{"formula": "monoclinic Se4 Zr3", "sg": "C2/m", "xc": "HSE", "calculated bandgap energy [eV]": 0.00}
{"formula": "monoclinic Hf1 Pd1 Si1", "sg": "P2_1/m", "xc": "MACE-MPA-0 (machine-learned potential)", "E_f [eV/atom]": -0.94}
{"formula": "ZnIn2VO6", "sg": "P1", "xc": "r2SCAN+U", "vibrational free energy F_vib at T = 50 K [meV/atom]": 64, "vibrational free energy F_vib at T = 100 K [meV/atom]": 62, "vibrational free energy F_vib at T = 200 K [meV/atom]": 53, "vibrational free energy F_vib at T = 298 K [meV/atom]": 36, "vibrational free energy F_vib at T = 600 K [meV/atom]": -52, "vibrational free energy F_vib at T = 1000 K [meV/atom]": -225}
{"formula": "hexagonal Al1 Ge1 K1 O4", "sg": "P6_3", "xc": "r²SCAN", "Bader volume averaged over K sites [Å³]": 20.1, "Bader volume averaged over Al sites [Å³]": 3.5, "Bader volume averaged over Ge sites [Å³]": 7.8, "Bader volume averaged over O sites [Å³]": 18.2}
{"formula": "orthorhombic Pd4 Sn4 Y3", "sg": "Immm", "xc": "r²SCAN", "tin 5p occupation number per atom": 2.9, "barycentre of the filled part of the Sn 5p band referenced to the Fermi energy [eV]": -2.97}
{"formula": "ScRhZn", "sg": "P-62m", "xc": "r²SCAN", "imaginary part of the interband dielectric function at 3 eV": 17, "imaginary part of the interband dielectric function at 5 eV": 10}
{"formula": "beta-SnSe", "sg": "Cmcm", "xc": "vdW-DF3-opt2", "barrier height for layer gliding [meV Å⁻²]": 4.21}
{"formula": "R-3m CdCl2(0001) on Fd-3m Ge(111)", "xc": "r2SCAN+rVV10 with HSE06 band edges", "valence band offset of the film with respect to the substrate [eV]": -4.00, "conduction band offset of the film with respect to the substrate [eV]": 0.190}